DFT results

Q: What does vdW-DF3-opt1 give for Li2MgSiS4 in Aem2, #39 (remark: doubtful: it includes the strain energy of another functional's geometry)?
A: The energy relative to the I-42m order is 149.7 meV/atom.

Task: estimate the r²SCAN result for In4AsSb3 in Pmm2.
Answer: energy relative to the I-42m order 2.022 meV/atom

Task: estimate the vdW-DF-C09 result for SnCdCu2Se4 in Pmm2, #25 (remark: doubtful: it includes the strain energy of another functional's geometry).
Answer: energy relative to the I-42m order 27.82 meV/atom

Q: What does r²SCAN give for GaFe2AgTe4 in Aem2, #39 (remark: not the ground state; doubtful: it includes the strain energy of another functional's geometry)?
A: The energy relative to the I-42m order is 0.326 meV/atom.